Ni<sub>4</sub>Rh<sub>3</sub> intermetallic in C2/m
functional: r2SCAN
μ_0M_s: 0.84 T
DOS spin polarization at E<sub>F</sub>: -52 %